First-principles data

r2SCAN with HSE06 band edges gives antisite S on the Hg sublattice in orthorhombic Hg2AgBS4 (space group Pmn2_1, No. 31) (in the growth that favours it most) (remark: further charges may be stable) a defect formation energy with E_F halfway between the VBM and CBM of 1.43 eV.
r2SCAN+rVV10 predicts that Fr2CaI2Cl2 (space group I4/mmm) has a mean atomic volume of 41.0 Å³ per atom.